{"compound": "ilmenite-type NaBiO₃", "method": "r²SCAN", "unit cell volume (hexagonal axes, 30 atoms) [Å³]": 429.8}
{"compound": "Li₂PtGe₂", "space_group": "I4₁/amd, tetragonal", "method": "r²SCAN", "unit cell volume (Z = 4) [Å³]": 317.4, "volume per atom [Å³]": 15.87}
{"compound": "tetragonal perovskite KNbO₃", "method": "r²SCAN", "unit cell volume (5 atoms) [Å³]": 64.86, "volume per atom [Å³]": 12.97}
{"compound": "TiTaCN", "space_group": "R3m, rhombohedral", "method": "r²SCAN", "unit cell volume (hexagonal axes, 24 atoms) [Å³]": 248.6}